r2SCAN+rVV10 run on Ho2(CO3)(OH)4 (P21/c) finished: distance to the next valence band = 0.00 eV
r2SCAN+rVV10 run on C8H8Cu3Na2O16 (P-1) finished: shear modulus = 9.3 GPa, Young's modulus = 23.9 GPa, Poisson ratio = 0.29, density = 2.41 g/cm³, hydrostatic bulk modulus = 16.7 GPa, universal anisotropy index = 2.1
MS1 run on Pt2Si3 (P63/mmc), +1% biaxial strain in the (10-10) plane finished: volume = 15.9 Å³ per atom
r2SCAN+SOC run on NbRu2Cu (P4/mmm), neutral Ru-on-Cu antisite defect, 32-atom cell, from the pure elements finished: formation energy = -0.29 eV